Simulation summary

Within the study of adsorption in the RPA (on RPBE's orbitals and structures), the PdRuSc₂ (001) surface (space group Pmma) (sites: 2) is found to have an energy of on-top H relative to its most favourable other adsorption site in the random phase approximation of 0.42 eV and an energy of on-top CO relative to the most favourable alternative site in the random-phase approximation of 0.11 eV.
AlRh₄Mg₃Y₁₆ (space group R3m) was studied in r2SCAN meta-GGA, where its net spin moment equals 0.10 μ_B/atom.
Within r²SCAN+rVV10, Ag₂SrSiSe₄ (space group I222) is found to have a principal component of the electric field gradient at the silicon site of 0.74 ×10²¹ V/m², a silicon electric field gradient (EFG) asymmetry parameter of 0.08, a principal component of the electric field gradient at the selenium site of 23.0 ×10²¹ V/m² and a selenium electric field gradient (EFG) asymmetry parameter of 0.68.
Within r2SCAN meta-GGA, Ga₃La₄ (space group R3̄) is found to have a single-crystal elastic constant C11 of 75.6 GPa, a single-crystal elastic constant C12 of 36.0 GPa, a single-crystal elastic constant C13 of 37.3 GPa, a single-crystal elastic constant C33 of 38.7 GPa, a single-crystal elastic constant C44 of 11.2 GPa and a single-crystal elastic constant C14 of -4.9 GPa.
Sr2PdRhO6 (space group C2/m) was studied in r2SCAN meta-GGA, where its principal component of the electric field gradient at the strontium site equals -7.40 ×10²¹ V/m², its strontium electric field gradient (EFG) asymmetry parameter equals 0.59, its Sr quadrupolar coupling constant CQ (absolute value) equals 54.6 MHz, its highest ν_NQR(Sr) equals 8.84 MHz, its principal component of the electric field gradient at the rhodium site equals -7.48 ×10²¹ V/m² and its rhodium electric field gradient (EFG) asymmetry parameter equals 0.07.
Within r2SCAN meta-GGA, Pt₄Rh₃Cr₂ (space group C2/m) is found to have a N(EF) of 1.11 per eV per atom.
Within r²SCAN+rVV10, the InCdSrSb₂ (101̄7) surface (space group R3̄m) is found to have a surface energy γ of 0.47 J/m².
Within r2SCAN meta-GGA, AgLa₃ (space group Imm2) is found to have a V/N of 32.0 A^3/atom.